Calculated properties

Task: estimate the DFT (PBEsol) result for cesium titanium(IV) chloride in Fm-3m, cubic ((001) biaxial strain, ε = -0.8%).
Answer: ΔE vs. the undeformed cell 0.383 meV per atom and mean in-plane stress (negative in compression) -0.159 GPa

Task: estimate the PBE+D3(BJ) result for antimony tritelluride in R-3m, rhombohedral (uniaxial [11-20] strain of -1.5%).
Answer: ΔE vs. the undeformed cell 1.162 meV per atom and uniaxial stress (tension positive) -0.785 GPa

Task: estimate the rigid-ion Morse (force field) result for GeSi2O6 in C222, orthorhombic ((010) biaxial strain, ε = +2%).
Answer: ΔE vs. the undeformed cell 6.672 meV per atom and mean in-plane stress (negative in compression) 3.581 GPa

Q: What does EAM (force field) give for AgCu2Al3 in Fmm2 (-0.8% biaxial strain in the (001) plane)?
A: The ΔE vs. the undeformed cell is 0.615 meV per atom and the mean in-plane stress (negative in compression) is -0.782 GPa.

Task: estimate the DFT (r2SCAN) result for HP3-silicon(IV) sulfide ((001) biaxial strain, ε = -3%).
Answer: ΔE vs. the undeformed cell 3.375 meV per atom and mean in-plane stress (negative in compression) -0.769 GPa

Task: estimate the SevenNet-0+D3(BJ) (machine-learned potential) result for WMoSe2Te2 in P-6m2, hexagonal ((0001) biaxial strain, ε = -2.25%).
Answer: ΔE vs. the undeformed cell 13.12 meV per atom and mean in-plane stress (negative in compression) -4.317 GPa

Q: What does PET-OMat-S (machine-learned potential) give for AuCu3-type YIn3 in Pm-3m (-3% biaxial strain in the (001) plane)?
A: The ΔE vs. the undeformed cell is 9.841 meV per atom and the mean in-plane stress (negative in compression) is -2.279 GPa.

Task: estimate the DFT (PBEsol) result for Ge2Si in P3m1, trigonal ((0001) biaxial strain, ε = +3%).
Answer: ΔE vs. the undeformed cell 21.02 meV per atom and mean in-plane stress (negative in compression) 4.799 GPa

Q: What does DFT-LDA give for ordered AlAs0.5Sb0.5 in P-4m2, tetragonal (uniaxial [001] strain of -2.4%)?
A: The ΔE vs. the undeformed cell is 2.823 meV per atom and the uniaxial stress (tension positive) is -1.442 GPa.

Task: estimate the SevenNet-l3i5+D3(BJ) (machine-learned potential) result for zinc-blende GaSb in F-43m (+3% uniaxial strain along [001]).
Answer: ΔE vs. the undeformed cell 2.590 meV per atom and uniaxial stress (tension positive) 1.036 GPa

Task: estimate the PET-OMAD-S (machine-learned potential) result for wurtzite AlN in P63mc (-0.75% uniaxial strain along [11-20]).
Answer: ΔE vs. the undeformed cell 0.587 meV per atom and uniaxial stress (tension positive) -2.404 GPa

Task: estimate the PET-OMat-S (machine-learned potential) result for ordered Sn0.25Si0.75 in P-4m2, tetragonal ((001) biaxial strain, ε = -0.75%).
Answer: ΔE vs. the undeformed cell 0.956 meV per atom and mean in-plane stress (negative in compression) -0.857 GPa